DFT results

Calculations on Ca2BiCrO6 (P21/m) with r²SCAN+U yield a S<sub>vib</sub> at 50 K of 10 J/(mol K), a S<sub>vib</sub> at 100 K of 46 J/(mol K), a S<sub>vib</sub> at 200 K of 130 J/(mol K), a S<sub>vib</sub> at 298 K of 203 J/(mol K), a S<sub>vib</sub> at 600 K of 357 J/(mol K) and a S<sub>vib</sub> at 1000 K of 479 J/(mol K).
With r²SCAN+rVV10, we obtain for CaMg2SbAs (P3m1) a S<sub>vib</sub> at 50 K of 15.5 J/(mol K), a S<sub>vib</sub> at 100 K of 53.5 J/(mol K), a S<sub>vib</sub> at 200 K of 119.0 J/(mol K), a S<sub>vib</sub> at 298 K of 164.0 J/(mol K), a S<sub>vib</sub> at 600 K of 248.0 J/(mol K) and a S<sub>vib</sub> at 1000 K of 311.0 J/(mol K).
With r²SCAN+rVV10, we obtain for VSb2Se4 (C2/m) a S<sub>vib</sub> at 50 K of 42.7 J/(mol K), a S<sub>vib</sub> at 100 K of 112.0 J/(mol K), a S<sub>vib</sub> at 200 K of 212.8 J/(mol K), a S<sub>vib</sub> at 298 K of 278.6 J/(mol K), a S<sub>vib</sub> at 600 K of 397.6 J/(mol K) and a S<sub>vib</sub> at 1000 K of 486.5 J/(mol K).
With r²SCAN+rVV10, we obtain for ordered Sr<sub>0.5</sub>Ca<sub>0.5</sub>Te<sub>2</sub> (P4/nbm) a S<sub>vib</sub> at 50 K of 24.3 J/(mol K), a S<sub>vib</sub> at 100 K of 59.7 J/(mol K), a S<sub>vib</sub> at 200 K of 106.2 J/(mol K), a S<sub>vib</sub> at 298 K of 135.0 J/(mol K), a S<sub>vib</sub> at 600 K of 186.6 J/(mol K) and a S<sub>vib</sub> at 1000 K of 224.7 J/(mol K).
With r²SCAN+U, we obtain for MnPO4 (C2/c) a S<sub>vib</sub> at 50 K of 3.6 J/(mol K), a S<sub>vib</sub> at 100 K of 18.0 J/(mol K), a S<sub>vib</sub> at 200 K of 54.0 J/(mol K), a S<sub>vib</sub> at 298 K of 87.6 J/(mol K), a S<sub>vib</sub> at 600 K of 167.4 J/(mol K) and a S<sub>vib</sub> at 1000 K of 237.0 J/(mol K).
Calculations on Sr2BiVO6 (Cmc21) with r2SCAN yield a S<sub>vib</sub> at 50 K of 27 J/(mol K), a S<sub>vib</sub> at 100 K of 79 J/(mol K), a S<sub>vib</sub> at 200 K of 174 J/(mol K), a S<sub>vib</sub> at 298 K of 247 J/(mol K), a S<sub>vib</sub> at 600 K of 400 J/(mol K) and a S<sub>vib</sub> at 1000 K of 522 J/(mol K).
Calculations on ZnAl<sub>10</sub>O<sub>16</sub> (R3m) with r2SCAN yield a S<sub>vib</sub> at 50 K of 5 J/(mol K), a S<sub>vib</sub> at 100 K of 35 J/(mol K), a S<sub>vib</sub> at 200 K of 162 J/(mol K), a S<sub>vib</sub> at 298 K of 308 J/(mol K), a S<sub>vib</sub> at 600 K of 675 J/(mol K) and a S<sub>vib</sub> at 1000 K of 991 J/(mol K).
With r2SCAN, we obtain for BiIn2SbO8 (Cmmm) a S<sub>vib</sub> at 50 K of 16 J/(mol K), a S<sub>vib</sub> at 100 K of 62 J/(mol K), a S<sub>vib</sub> at 200 K of 160 J/(mol K), a S<sub>vib</sub> at 298 K of 241 J/(mol K), a S<sub>vib</sub> at 600 K of 421 J/(mol K) and a S<sub>vib</sub> at 1000 K of 568 J/(mol K).
With r²SCAN+rVV10, we obtain for CsEuBr<sub>3</sub> (Pnma) a S<sub>vib</sub> at 50 K of 75.0 J/(mol K), a S<sub>vib</sub> at 100 K of 144.0 J/(mol K), a S<sub>vib</sub> at 200 K of 225.0 J/(mol K), a S<sub>vib</sub> at 298 K of 273.5 J/(mol K), a S<sub>vib</sub> at 600 K of 360.0 J/(mol K) and a S<sub>vib</sub> at 1000 K of 423.5 J/(mol K).
With r2SCAN, we obtain for Ga2SeS2 (Cc) a S<sub>vib</sub> at 50 K of 18.0 J/(mol K), a S<sub>vib</sub> at 100 K of 53.0 J/(mol K), a S<sub>vib</sub> at 200 K of 112.5 J/(mol K), a S<sub>vib</sub> at 298 K of 155.5 J/(mol K), a S<sub>vib</sub> at 600 K of 238.5 J/(mol K) and a S<sub>vib</sub> at 1000 K of 301.0 J/(mol K).
Calculations on HfTiO4 (P21212) with r2SCAN yield a S<sub>vib</sub> at 50 K of 6.6 J/(mol K), a S<sub>vib</sub> at 100 K of 24.6 J/(mol K), a S<sub>vib</sub> at 200 K of 69.0 J/(mol K), a S<sub>vib</sub> at 298 K of 109.2 J/(mol K), a S<sub>vib</sub> at 600 K of 198.6 J/(mol K) and a S<sub>vib</sub> at 1000 K of 271.2 J/(mol K).
With r2SCAN, we obtain for In<sub>6</sub>MoO<sub>12</sub> (R-3) a S<sub>vib</sub> at 50 K of 32 J/(mol K), a S<sub>vib</sub> at 100 K of 112 J/(mol K), a S<sub>vib</sub> at 200 K of 274 J/(mol K), a S<sub>vib</sub> at 298 K of 408 J/(mol K), a S<sub>vib</sub> at 600 K of 697 J/(mol K) and a S<sub>vib</sub> at 1000 K of 931 J/(mol K).